DFT results

r2SCAN+rVV10 gives monoclinic CsBiBeTe$_{3}$ [P2$_{1}$/m] an E_above_hull of 41 meV/atom, a cohesive energy (E$_{coh}$) of 3.06 eV/atom, a crystal density of 5.50 g/cm3 and a formation energy with SOC of -0.562 eV/atom.
r2SCAN+rVV10 gives monoclinic Cs$_{2}$CeHo$_{2}$Se$_{6}$ [C2/m] (remark: 4f levels left out) an E_above_hull of 20 meV/atom and a crystal density of 5.31 g/cm3.
DFT-r2SCAN predicts that double perovskite BYNO has an E_above_hull of 0.0 meV/atom, a cohesive energy (E$_{coh}$) of 6.56 eV/atom and a crystal density of 6.06 g/cm3. Experimentally, Ba2YNbO6 (Fm-3m) has a density of 6.11 g/cm³.
r2SCAN+rVV10 predicts that monoclinic C$_{8}$H$_{12}$HgN$_{2}$S$_{2}$ [C2/c] has an E_above_hull of 149 meV/atom, a cohesive energy (E$_{coh}$) of 4.34 eV/atom, a crystal density of 2.62 g/cm3 and a formation energy with SOC of -0.089 eV/atom.
r2SCAN+U gives AgCuPO4 [I-4] an E_above_hull of 36 meV/atom and a crystal density of 4.88 g/cm3.
r2SCAN+rVV10 gives Ga2GeTe4 [I-4] an E_above_hull of 109 meV/atom, a cohesive energy (E$_{coh}$) of 3.06 eV/atom, a crystal density of 5.20 g/cm3 and a formation energy with SOC of -0.177 eV/atom.
r2SCAN+rVV10 gives orthorhombic CsMnScS$_{3}$ [Cmcm] an E_above_hull of 15 meV/atom, a cohesive energy (E$_{coh}$) of 4.69 eV/atom and a crystal density of 3.64 g/cm3.
DFT-r2SCAN gives monoclinic K$_{3}$Ac(PO$_{4}$)$_{2}$ [P2$_{1}$/m] an E_above_hull of 0.0 meV/atom, a cohesive energy (E$_{coh}$) of 5.37 eV/atom, a crystal density of 4.21 g/cm3 and a formation energy with SOC of -2.830 eV/atom.